Simulation summary

Within r2SCAN, YInGa2S6 [C2/c] is found to have a K/G of 2.42, a longitudinal sound velocity of 5.19 km s⁻¹, a speed of sound (transverse waves) of 2.68 km s⁻¹, a Debye velocity of 3.00 km s⁻¹, a ΘD of 315 K and a glass limit of κ_lat of 0.73 W/m-K.
Within r2SCAN, CoNiCuGa [F-43m] (remark: metallic, and in good metals electrons carry most of the heat) is found to have a K/G of 2.69, a longitudinal sound velocity of 5.27 km s⁻¹, a speed of sound (transverse waves) of 2.63 km s⁻¹, a Debye velocity of 2.95 km s⁻¹, a ΘD of 388 K and a glass limit of κ_lat of 1.1 W/m-K.